{"formula": "barium indium phosphide BaIn₂P₂", "sg": "#11", "xc": "G₀W₀@r2SCAN, with spin-orbit coupling where it matters, averaged at 300 K, over all directions", "mean hole mass by G0W0 [mₑ]": 0.675}